- In1.25Al0.75O3 in R-3c, random alloy: r²SCAN mean first-shell distance R for In–O pairs 2.18 Å, mean first-shell distance R for Al–O pairs 1.99 Å
- MgO₆Ti₂Zn in No. 146: r²SCAN largest component of the Pockels tensor 1.56 pm/V, maximum electro-optic figure of merit n³r 18.1 pm/V, maximum electro-optic figure of merit n³r/ε (ε along the field) 0.77 pm/V
- Cs2N2Br in C2/m: r2SCAN+rVV10 n(Cs 5p) per atom summed over filled states 6.0, band center ε_5p − E_VBM of occupied Cs states -10.17 eV, n(N 2p) per atom summed over filled states 3.4, band center ε_2p − E_VBM of occupied N states -7.41 eV, n(Br 4p) per atom summed over filled states 5.8, band center ε_4p − E_VBM of occupied Br states -4.16 eV
- Rb₂SSe₂ in No. 36: r2SCAN+rVV10 shifted to the HSE06 gap n∞ 2.10, optical permittivity ε_opt 4.41, refractive index at 589 nm 2.37, Δn(λ → ∞) 0.474, birefringence at 589 nm 0.705, optical absorption edge at 1 μm⁻¹ (direct transitions only) 2.13 eV
- IrO₅V in No. 15, neutral missing O atom (site 2 of 3), 28-atom supercell, referenced to the pure elements: vdW-DF (remark: doubtful: it includes the strain energy of another functional's geometry) formation energy 3.08 eV
- CoGe₄InY₄ in No. 12: r²SCAN minimum Co–Ge interatomic distance 2.38 Å, closest Ge–Ge contact distance 2.63 Å, minimum In–Ge interatomic distance 2.86 Å, minimum Y–Ge interatomic distance 2.91 Å
- CsKSiSe2S in C2/m: r2SCAN+rVV10 size of the K NMR quadrupolar coupling CQ 1.21 MHz, maximum potassium nuclear quadrupole resonance (NQR) frequency 0.625 MHz, Vzz(Si) -2.88 ×10²¹ V/m², (Vxx − Vyy)/Vzz at the Si site 0.84, Vzz(S) -12.1 ×10²¹ V/m², (Vxx − Vyy)/Vzz at the S site 0.58
- calcium chromate (101) [I4₁/amd] covered by magnesium tungstate (110) [P2/c]: r2SCAN+rVV10 work of separation (WoS) 1.17 J m⁻², shortest nearest-neighbor distance across the interface 2.04 Å, interface dipole 0.779 eV
- GeO₃Zn in No. 62: r²SCAN energy above the convex hull 100 meV per atom, cohesive energy (E_coh) 4.45 eV atom⁻¹, crystallographic density Dx 6.67 g/cm3
- CrSe₄V in No. 187: r²SCAN average chromium spin moment with its induced spin polarisation included 1.66 μB, average vanadium spin moment with its induced spin polarisation included 1 μB
- La₂RhSi₂ in No. 12: r²SCAN ħω_p 2.58 eV, rms electron group velocity at EF 2.65 ×10⁵ m/s, ρλ 22.6 ×10⁻¹⁶ Ω m², minimum unscreened plasma frequency 1.98 eV, ħω_p (max) 2.87 eV, figure of merit ρλ along the optimal transport axis 17.7 ×10⁻¹⁶ Ω m²
- Ni₂TeY₅ in No. 140: r²SCAN Vzz(Ni) -1.97 ×10²¹ V/m², (Vxx − Vyy)/Vzz at the Ni site 0.53, size of the Ni NMR quadrupolar coupling CQ 7.72 MHz, maximum nickel nuclear quadrupole resonance (NQR) frequency 4.04 MHz, Vzz(Te) 3.92 ×10²¹ V/m², (Vxx − Vyy)/Vzz at the Te site 0.00